First-principles data

pyrochlore Ca2Ir2O7; Meep, on r²SCAN; WGP extinction ratio at 248 nm: 15.0 dB; optical transmission through the wire-grid polarizer (WGP) at 248 nm: 47 %
Sc4AgCd3 (P4/mmm); Meep, on r²SCAN; WGP extinction ratio at 248 nm: 32.1 dB; optical transmission through the wire-grid polarizer (WGP) at 248 nm: 44 %